Computed values

Within PBEsol, Pt₆AuCu₅ (space group Immm) is found to have a unit cell volume of 329.7 Å³, a number of formula units Z of 2 and a volume per atom of 13.74 Å³.

Within PET-OMAD-S (machine-learned potential), ZrTe (space group P4/nmm) (remark: doubtful: it relaxed to a cell whose proportions differ from the given one's by over 8%) is found to have a unit cell volume (4 atoms) of 103.0 Å³.

KInMoWO₈ (space group P3m1) was studied in rMS-RPBEl, where its unit cell volume equals 240.4 Å³, its number of atoms in the cell equals 12 and its volume per atom equals 20.03 Å³.

Within r2SCAN+rVV10, CaAgBiCl6 (space group P-31c) is found to have a unit cell volume of 484.7 Å³, a number of atoms in the cell of 18 and a volume per atom of 26.93 Å³.